Simulation summary

crystal; space group; functional; result
La3Mg2Au3Sn; Amm2; r2SCAN; "colour parameter L* 80; CIELAB red-green coordinate a* -2; CIELAB b* (+ yellow, − blue) 3; C*ab 4"
CaRu₄B₄; P4₂/n; r2SCAN; "colour parameter L* 75; CIELAB red-green coordinate a* -2; CIELAB b* (+ yellow, − blue) -1; C*ab 2"
Ca₂RuSn₂; C2/m; r2SCAN; "colour parameter L* 74; CIELAB red-green coordinate a* -1; CIELAB b* (+ yellow, − blue) 1; C*ab 1"
Ti2PdAuAl2; P-6m2; r2SCAN; "colour parameter L* 78; CIELAB red-green coordinate a* 0.00; CIELAB b* (+ yellow, − blue) 10; C*ab 10"
LaNiZn3; Cmcm; r2SCAN; "colour parameter L* 81; CIELAB red-green coordinate a* 2; CIELAB b* (+ yellow, − blue) -1; C*ab 2"
AgCu2SiSe4; I-42m; r2SCAN; "colour parameter L* 49; CIELAB red-green coordinate a* -4; CIELAB b* (+ yellow, − blue) -13; C*ab 13"
Fe₅Al₂; R3̄m; r2SCAN; "colour parameter L* 78; CIELAB red-green coordinate a* 1; C*ab 4"
La₃Pt₄As₂; C2/m; r2SCAN; "colour parameter L* 73; CIELAB red-green coordinate a* 2; CIELAB b* (+ yellow, − blue) 6; C*ab 6"
YRh₃Ge₂; P6/mmm; r2SCAN; "colour parameter L* 81; CIELAB red-green coordinate a* 4; CIELAB b* (+ yellow, − blue) 19; C*ab 20"
SrIrPtGa₂; P4/nmm; r2SCAN; "colour parameter L* 80; CIELAB red-green coordinate a* 3; CIELAB b* (+ yellow, − blue) 3; C*ab 4"
Sc₂Sn; P6₃/mmc; r2SCAN; "colour parameter L* 76; CIELAB red-green coordinate a* -4; CIELAB b* (+ yellow, − blue) 4; C*ab 6"
ordered HfTa₀.₅Nb₂.₅; I4/mmm; r2SCAN; "colour parameter L* 76; CIELAB red-green coordinate a* 12; CIELAB b* (+ yellow, − blue) 3; C*ab 12"